CsTiBr3 (C2/m); r2SCAN+U+rVV10; heat capacity C_v at 50 K: 67.5 J/(mol K); heat capacity C_v at 100 K: 99.5 J/(mol K); heat capacity C_v at 200 K: 117.0 J/(mol K); heat capacity C_v at 298 K: 121.0 J/(mol K); heat capacity C_v at 600 K: 124.0 J/(mol K); heat capacity C_v at 1000 K: 124.5 J/(mol K)
L12 PdCu3 (Pm-3m); r2SCAN meta-GGA; heat capacity C_v at 50 K: 26.4 J/(mol K); heat capacity C_v at 100 K: 64.4 J/(mol K); heat capacity C_v at 200 K: 88.4 J/(mol K); heat capacity C_v at 298 K: 94.4 J/(mol K); heat capacity C_v at 600 K: 98.4 J/(mol K); heat capacity C_v at 1000 K: 99.2 J/(mol K)
NbFeAs (Pnma); r2SCAN meta-GGA; heat capacity C_v at 50 K: 17.1 J/(mol K); heat capacity C_v at 100 K: 43.8 J/(mol K); heat capacity C_v at 200 K: 64.2 J/(mol K); heat capacity C_v at 298 K: 69.6 J/(mol K); heat capacity C_v at 600 K: 73.5 J/(mol K); heat capacity C_v at 1000 K: 74.4 J/(mol K)
CoSnO3 (R-3); r2SCAN+U; heat capacity C_v at 50 K: 12.0 J/(mol K); heat capacity C_v at 100 K: 37.5 J/(mol K); heat capacity C_v at 200 K: 76.0 J/(mol K); heat capacity C_v at 298 K: 96.5 J/(mol K); heat capacity C_v at 600 K: 116.0 J/(mol K); heat capacity C_v at 1000 K: 121.5 J/(mol K)